Task: estimate the GFN1-xTB (tight binding) result for orthorhombic ordered Si₀.₅Ge₀.₅ [Imm2].
Answer: cell volume V 277.8 Å³, number of atoms in the cell 12 and volume per atom 23.15 Å³

Q: What does PET-MAD-S 1.6 (machine-learned potential) give for PbHgS2 [I-42d]?
A: The cell volume V is 428.3 Å³, the number of formula units Z is 4 and the volume per atom is 26.77 Å³.

Task: estimate the r2SCAN result for tetragonal ThFe₄Ni₈ [I4/mmm].
Answer: cell volume V 323.7 Å³, number of formula units Z 2 and volume per atom 12.45 Å³

Task: estimate the r2SCAN result for orthorhombic NaRhGeO₄ [Pnma].
Answer: cell volume V 282.0 Å³, number of formula units Z 4 and volume per atom 10.07 Å³

Task: estimate the AM05 result for MgSiN2 [R3m].
Answer: cell volume V (hexagonal axes) 131.9 Å³ and number of atoms in the cell 12

Q: What does PBEsol give for monoclinic Cu₂TeSe₂ [C2/m]?
A: The cell volume V is 196.7 Å³ and the number of formula units Z is 2.

Task: estimate the PET-OMat-S (machine-learned potential) result for orthorhombic Y₂Pt₁₀In₃Ga [Amm2].
Answer: cell volume V 558.7 Å³, number of formula units Z 2 and volume per atom 17.46 Å³

Q: What does PBE give for cubic TiV₂Al [Fm-3m]?
A: The cell volume V (16 atoms) is 242.9 Å³ and the volume per atom is 15.18 Å³.

Task: estimate the r2SCAN result for tetragonal Ba₅Mn₆C₂P₆ [I4/mmm].
Answer: cell volume V 866.8 Å³, number of atoms in the cell 38 and volume per atom 22.81 Å³

Task: estimate the r2SCAN+D3(BJ) result for monoclinic TiGeTe₆ [C2/m].
Answer: cell volume V 948.6 Å³ and number of atoms in the cell 32

Task: estimate the r2SCAN result for triclinic Cs₄NaPbNS₃ [P1].
Answer: cell volume V (30 atoms) 1107 Å³ and volume per atom 36.89 Å³

Task: estimate the PBEsol result for cubic LiZn [Pm-3m] (remark: doubtful).
Answer: cell volume V 28.21 Å³, number of formula units Z 1 and volume per atom 14.10 Å³